r2SCAN+U, Reuss's bound at 300 K gives TiTaO4 (space group P-421m) a Reuss bulk modulus at 300 K by r2SCAN+U of 221.2 GPa.